Calculations on Sr4CdCuP2As2 (space group Pm, no. 6) with SevenNet-l3i5 (machine-learned potential) yield a cell volume V of 289.6 Å³, a number of atoms in the cell of 10 and a volume per atom of 28.96 Å³.